First-principles data

With r2SCAN, we obtain for IrGeP (space group Pmn2₁) (remark: may be too low, without LO-TO splitting) an upper limit of the phonon spectrum of 457 cm^-1.

Calculations on InGa₄Sn₂ (space group C2/c) with r2SCAN yield a plasma frequency ω_p of 4.79 eV, a Fermi velocity v_F (rms) of 8.83 ×10⁵ m/s, an electrical resistivity times electron MFP of 20.6 ×10⁻¹⁶ Ω m², a smallest intraband plasma frequency of 2.47 eV, a maximum plasma frequency of 7.11 eV and a ρλ along the most favorable axis of 10.2 ×10⁻¹⁶ Ω m².

Calculations on TiPt₂(010) (space group Immm) (9.4 Å thin film) with r2SCAN yield a mean nearest-neighbor separation of 2.649 Å, a film thickness measured between the outermost atomic centers of 7.423 Å and a minimum atomic pair distance r_min of 2.590 Å.

With r2SCAN, we obtain for C₁₄H₉IN₂ (space group P-1) a bandgap (r2SCAN, SOC not included) of 2.17 eV.

Calculations on AgScP₂S₆ (space group P-31c) with GW (G0W0@r²SCAN) yield a calculated smallest valence-to-conduction band separation at the same k-point of 3.34 eV, a Z(VBM) of 0.76, a QP weight at the CBM of 0.75, a calculated SOC-corrected band gap of 3.30 eV and a calculated direct band gap with SOC of 3.34 eV.

Calculations on ScHfZnIn (space group P4mm) with r2SCAN yield a Sc magnetic moment of 0.22 μ_B and a Hf magnetic moment of -0.04 μ_B.

With r²SCAN+rVV10, we obtain for NaCeTeSe (space group R3m) an average volume per atom of 30.3 Å^3/atom.

Calculations on Sc₄SiTe₂S (space group P2/m) with r2SCAN yield an electronic density of states N(E_F) with SO coupling of 0.43 per eV per atom.

With r2SCAN, we obtain for Y5Sn3S (space group P63/mcm) an average volume per atom of 26.2 Å^3/atom.

With r2SCAN, we obtain for Ti₃CrAl₂ (space group Cmmm) a G-modulus of 67 GPa and a Young's modulus of 173 GPa.

With r²SCAN shifted to the HSE06 gap, we obtain for Ca₂SnRuO₆ (space group P2₁/c) a calculated onset–gap separation (E_onset − E_gap) of 0.09 eV, an E_onset (direct absorption, α = 10/μm) of 2.08 eV and an ideal solar cell efficiency η (thickness L = 0.5 μm, direct absorption) of 16.5 %.

With HSE06, we obtain for a vacancy–hydrogen defect pair (V_{Zr}–Hᵢ) in m-zirconium oxide (remark: the host may rearrange around v_Zr–H_i(+1)) a net magnetic moment of the defect with charge +1 of 0 μ_B.